DFT results

CoO<sub>4</sub>SnZn (#74) was studied in r²SCAN+U, where its slope of E<sub>g</sub> versus pressure equals 14.9 meV/GPa, its calculated ∂E<sub>g</sub>/∂(ln V) equals -2.41 eV, its calculated direct-gap volume deformation potential a<sub>V</sub> equals -2.41 eV, its normalized volume derivative of the magnetic moment, (V/M)(dM/dV) equals 0.07 and its incompressibility K equals 162 GPa.